First-principles data

SnGeO₄ (space group Cmmm, No. 65), (100) surface, terminated by O over SnGeO₂ / DFT-r2SCAN / filled surface states above valence top: 0.42 eV / tensile surface stress averaged over directions: 1.2 N/m
La₄Ga₂O₉ (space group P2₁/c, No. 14), (010) surface, terminated by 2 Ga over 2 O, a half-occupied layer of O, 2 O and 2 La / DFT-r2SCAN / filled surface states above valence top: 0.35 eV / empty surface states below conduction bottom: 0.66 eV / tensile surface stress averaged over directions: 0.5 N/m
CaFe2O4-type CaGa₂O₄, (001) surface, terminated by O over O and 2 Ga / DFT-r2SCAN / filled surface states above valence top: 0.61 eV / empty surface states below conduction bottom: 0.86 eV / tensile surface stress averaged over directions: 2.8 N/m
Rb₂PtC₂ (space group P3̄m1, No. 164), (213̄0) surface, terminated by Rb over PtC₂ / DFT-r2SCAN / filled surface states above valence top: 0.82 eV / tensile surface stress averaged over directions: 0.2 N/m